We ran r2SCAN+U shifted to the HSE06 gap on triclinic Ac2FePuO8 (P-1, triclinic) and found that its refractive index at 589 nm in a direction 40° from the a axis is 2.15, its 589 nm refractive index for polarization 42° off the c-axis is 2.47 and its refractive index at 589 nm in a direction 52° from the a axis is 2.51. When BaCaCr2O8 (P-3m1) is calculated with r2SCAN shifted to the HSE06 gap, the ordinary-ray index of refraction at a wavelength of 589 nm is 1.97 and the refractive index at 589 nm for light polarized along c is 1.96.